Simulation summary

Y2ZrNi3Si3 (P-6m2); DFT-r2SCAN; volume: 17.0 Å³/atom
monoclinic Cs<sub>2</sub>NaCoF<sub>6</sub>(1 0 0) (C2/m, #12), outermost layer Cs, subsurface F, from the bulk band edges; r2SCAN+U; surface ionization energy: 6.29 eV
CsNaNp2Cl8 (C2/m); r2SCAN+rVV10; electron mass (along b): 7.1 m_e; electron mass (at 16° from c): 32 m_e; electron mass (at 16° from the normal to the bc plane): 35 m_e
trigonal BaRu(AsO<sub>4</sub>)<sub>2</sub> (P-3, #147); DFT-r2SCAN; quadrupole coupling size (Ru): 214 MHz; highest NQR line (Ru): 61.7 MHz; field gradient Vzz (As): -6.34 ×10²¹ V/m²; field gradient's asymmetry (As): 0.41; quadrupole coupling size (As): 47.7 MHz; highest NQR line (As): 24.5 MHz
monoclinic C<sub>4</sub>H<sub>9</sub>AsO<sub>4</sub>S (Pc, #7); r2SCAN+D4; volume: 11.1 Å³/atom
triclinic Cs<sub>2</sub>PbO<sub>2</sub> (P-1, #2); DFT-r2SCAN; volume: 29.0 Å³/atom
orthorhombic La<sub>5</sub>CuTi<sub>2</sub>O<sub>7</sub>S<sub>5</sub>(0 0 1) (Pmm2, #25); DFT-r2SCAN; surface energy: 0.40 J/m2
orthorhombic BaAu<sub>2</sub>P<sub>4</sub> (Fddd, #70), at 600 K; DFT-r2SCAN; lattice thermal conductivity: 1.5 W/(m K); isotopically pure lattice thermal conductivity: 1.5 W/(m K); lattice thermal conductivity in 100 nm grains: 1.4 W/(m K); lattice thermal diffusivity: 0.87 mm²/s; isochoric heat capacity: 1.73 MJ/(m³ K); heat capacity weighted anharmonic linewidth percent of frequency: 3.0
orthorhombic ordered CdTe<sub>0.75</sub>Se<sub>0.25</sub> (Pmm2, #25), Se self-interstitial (Se<sub>i</sub>); DFT-HSE06 (remark: further charges may be stable); transition level above valence band (+2/0): 0.02 eV; transition level below conduction band (+2/0): 1.37 eV
P6<sub>3</sub>/mmc Ru (0001)/Pbcn W<sub>2</sub>C (010) stack; r2SCAN+rVV10; work of separation: 5.52 J/m²; shortest distance across: 2.08 Å; contact potential: 0.43 eV
I-42d CuGaSe<sub>2</sub> (103)/Cmcm Sr<sub>3</sub>Sn<sub>2</sub>O<sub>7</sub> (001) stack; r2SCAN+rVV10; work of separation: 1.50 J/m²; shortest distance across: 1.83 Å; interface dipole: 1.18 eV
cubic Ti<sub>6</sub>Rh<sub>7</sub>Ga<sub>16</sub> (Fm-3m, #225); DFT-r2SCAN; states at the Fermi level per eV per atom of its element (Ti 3d): 1.14; states at the Fermi level per eV per atom of its element (Rh 4d): 0.39; states at the Fermi level per eV per atom of its element (Ga 4s): 0.018; states at the Fermi level per eV per atom of its element (Ga 4p): 0.21
cubic Ti<sub>6</sub>RhZn (Pm-3, #200); DFT-r2SCAN; states at the Fermi level: 0.82 per eV per atom
monoclinic Ba<sub>2</sub>Ce<sub>3</sub>Se<sub>8</sub> (C2/m, #12); r2SCAN+rVV10; electrons per atom (filled shells, Ba 5p): 6.0; band centre from the valence band top (filled shells, Ba 5p): -12.14 eV; electrons per atom (filled shells, Ce 5d): 2.1; electrons per atom (filled shells, Ce 4f): 1.0; band centre from the valence band top (filled shells, Ce 4f): -0.55 eV; electrons per atom (filled shells, Se 4p): 4.7
monoclinic CuCr<sub>3</sub>(PO<sub>4</sub>)<sub>4</sub> (Pm, #6); r2SCAN+U; shear modulus: 66.2 GPa; Young's modulus: 157 GPa; Poisson ratio: 0.19; density: 3.89 g/cm³; hydrostatic bulk modulus: 83.8 GPa; universal anisotropy index: 0.09
orthorhombic Ca<sub>2</sub>SnP (Cmcm, #63); r2SCAN+rVV10; elastic constant (C44): 25.5 GPa; elastic constant (C55): 15.0 GPa; elastic constant (C66): 16.8 GPa